When Ni7Al in No. 225 is calculated with r2SCAN, the total magnetic moment per atom is 0.5 Bohr magnetons per atom.
We ran r2SCAN on Ca2MnBr6 in No. 148 and found that its total magnetic moment per atom is 0.6 Bohr magnetons per atom.
We ran PBEsol on Ti2VTe4 in No. 2 ((001) plane strained biaxially by +2.4%, remaining dimensions unchanged) and found that its total magnetic moment per atom is 0.0 Bohr magnetons per atom.
We ran r²SCAN+rVV10 on NaSbTe2 in No. 166 and found that its total magnetic moment per atom is 0.0 Bohr magnetons per atom.
When a sheet of VSnS4 in No. 13 (thickness of 2 layers) is calculated with rVV10, the total magnetic moment per atom is 0.2 Bohr magnetons per atom.
We ran r²SCAN+rVV10 on Sc2PoS2 in No. 71 and found that its total magnetic moment per atom is 0.0 Bohr magnetons per atom.
When VSbF8 in No. 2 is calculated with r²SCAN+rVV10, the total magnetic moment per atom is 0.0 Bohr magnetons per atom.
We ran r²SCAN+U on Rb3K3CoF8 in No. 166 and found that its total magnetic moment per atom is 0.2 Bohr magnetons per atom.
When FeNiRh6 in No. 123 is calculated with r2SCAN, the total magnetic moment per atom is 0.9 Bohr magnetons per atom.
When CaRhF6 in No. 148 is calculated with vdW-DF-cx, the total magnetic moment per atom is 0.1 Bohr magnetons per atom.
When Pt3Fe4 in R3 is calculated with PBEsol, the total magnetic moment per atom is 1.7 Bohr magnetons per atom.
We ran r2SCAN on MgZr2Fe in P4/mmm and found that its total magnetic moment per atom is 0.1 Bohr magnetons per atom.
We ran r²SCAN+U on bismuth iron oxide (BiFeO3) in No. 148 and found that its total magnetic moment per atom is 0.0 Bohr magnetons per atom. When BiFeO3 (perovskite) is measured, the saturation moment per atom is 0.01 μB (in a saturating field, 5 K, weak ferromagnetism of canted antiferromagnet, epitaxial film, SQUID magnetometry).
When CrPt4PdP in P4/mmm is calculated with PBEsol, the total magnetic moment per atom is 0.5 Bohr magnetons per atom.
We ran optB88-vdW on CoNi3 in No. 129 and found that its total magnetic moment per atom is 0.9 Bohr magnetons per atom. Experimentally, Co0.25Ni0.75 (alloy, fcc, Fm-3m) has a saturation moment per atom of 0.876 μB (298 K).
When Ge3TeSe2 in No. 156 is calculated with r²SCAN+rVV10, the total magnetic moment per atom is 0.0 Bohr magnetons per atom.
When Co2ZnGa4Ge in No. 84 is calculated with r²SCAN+rVV10, the total magnetic moment per atom is 0.0 Bohr magnetons per atom.
When ZnMo2O5 in No. 2 is calculated with r2SCAN, the total magnetic moment per atom is 0.0 Bohr magnetons per atom.
We ran r2SCAN on Co6Zn5Ge in No. 10 and found that its total magnetic moment per atom is 0.8 Bohr magnetons per atom.
We ran r2SCAN on Yb2MgS4 in No. 227 and found that its total magnetic moment per atom is 0.0 Bohr magnetons per atom.
We ran r2SCAN on K3Ga3Sn12Ge8 in Pm-3n and found that its total magnetic moment per atom is 0.0 Bohr magnetons per atom.
We ran optB88-vdW on TiMnGa2 in No. 123 and found that its total magnetic moment per atom is 0.6 Bohr magnetons per atom.
When Y7Cu3Te12 in No. 1 is calculated with r²SCAN+rVV10, the total magnetic moment per atom is 0.0 Bohr magnetons per atom.
We ran r²SCAN+U on ZnMnF5 in No. 14 and found that its total magnetic moment per atom is 0.0 Bohr magnetons per atom.